First-principles data

According to r²SCAN, CeK2TeO6 (Fm-3m) has an energy above hull of 0.0 meV/atom, a cohesive energy of 4.75 eV/atom, a density of 5.08 g/cm³ and a formation energy with spin-orbit coupling of -2.242 eV/atom.
According to r²SCAN, Ti2MnNiRh2Al2 (P-4m2) has an interband ε2 (0.5 eV) of 30, an interband ε2 (0.75 eV) of 28, an interband ε2 (1 eV) of 20, an interband ε2 (1.25 eV) of 19, an interband ε2 (1.5 eV) of 21 and an interband ε2 (2 eV) of 24.
According to r²SCAN, ScAlN2 (Cmmm) has a volume of 10 Å³/atom.
At the r²SCAN level, Zn13Fe (C2/m) shows a states at the Fermi level per eV per atom of its element (Fe 3d) of 0.88 and a states at the Fermi level per eV per atom of its element (Zn 3d) of 0.006.
According to r2SCAN+rVV10 with HSE06 band edges, Fe on Ba's site in Ba5Se4S (Immm) (site 4i at 0 0 0.4) has a transition level above valence band (+4/+1) of 0.14 eV, a transition level below conduction band (+4/+1) of 2.70 eV, a transition level above valence band (+1/0) of 0.90 eV, a transition level below conduction band (+1/0) of 1.94 eV, a transition level above valence band (0/-1) of 2.52 eV and a transition level below conduction band (0/-1) of 0.32 eV.
At the PBEsol level, Mg4RbPAs2 (P4/mmm) (remark: doubtful) shows a mean electron effective mass of 0.37 m_e.
At the r2SCAN+rVV10 with HSE06 band edges level, P_{Si} in HgCu2SiTe2Se2 (C2) shows a unpaired electrons (charge +1) of 0.00 and a unpaired electrons (charge 0) of 1.
At the TM level, SbTeBr (P3m1) (in the SbSeBr lattice) shows a median energy of the optical transitions of 3.188 eV.
According to r²SCAN, BaNi2P2 (I4/mmm) has a formation energy of -0.9 eV/atom.
According to r2SCAN+rVV10, the (10-17) surface plane of GeSbTe3 (R-3) (terminated by a half-occupied layer of Te over Te (out of SbTe), Ge, Sb (out of SbTe), Te, a half-occupied layer of Te and Te) has a tensile surface stress averaged over directions of 0.2 N/m.
At the r²SCAN level, InZrRh2 (I4/mmm) shows a plasma frequency of 4.50 eV, a rms Fermi velocity of 6.69 ×10⁵ m/s, a resistivity times mean free path of 16.4 ×10⁻¹⁶ Ω m², a lowest plasma frequency of 1.88 eV, a highest plasma frequency of 7.34 eV and a resistivity times mean free path along best axis of 6.36 ×10⁻¹⁶ Ω m².
At the r²SCAN level, Cu3Zr2Sc3 (Immm) shows an interband ε2 (3 eV) of 12 and an interband ε2 (5 eV) of 7.9.
According to r²SCAN, Zn5Rh6Mn (Cmmm) has a states at the Fermi level of 0.54 per eV per atom.
At the r²SCAN level, Zn2Zr5Sb (I4/mcm) shows a field gradient Vzz (Zn) of 1.88 ×10²¹ V/m², a field gradient's asymmetry (Zn) of 0.92, a quadrupole coupling size (Zn) of 5.55 MHz, a highest NQR line (Zn) of 1.49 MHz, a field gradient Vzz (Sb) of 4.82 ×10²¹ V/m² and a field gradient's asymmetry (Sb) of 0.00.
According to r2SCAN+rVV10, C10H7BF2 (P21/c) has a formation energy of -0.4 eV/atom.
At the HSE06 level, AlBN2 (P3m1) shows a calculated band gap of 5.6 eV.